DFT results

r2SCAN+rVV10 gives ZnCoSb6 in C2/m, #12 a states at Fermi level with spin-orbit coupling of 0.39 per eV per atom.
r2SCAN+rVV10 gives Ta2MoSeS5 in Cm a states at Fermi level with spin-orbit coupling of 0.58 per eV per atom.
r2SCAN predicts that Mo6PbSe8 in R-3, #148 has a states at Fermi level with spin-orbit coupling of 0.44 per eV per atom.
r2SCAN predicts that BiPd8Sr3 in R3m, #160 has a states at Fermi level with spin-orbit coupling of 0.60 per eV per atom.